Computed values

TaNbN2 (space group P-6m2) by r2SCAN → cell volume (4 atoms) 43.28 Å³, volume per atom 10.82 Å³
Ti2FeSeS2 (space group C2) by PET-OMat-S (machine-learned potential) → volume of the unit cell (Z = 2) 187.7 Å³